Ba2NiTaO6 (space group Fm-3m) by r2SCAN+U → highest O NQR frequency 1.42 MHz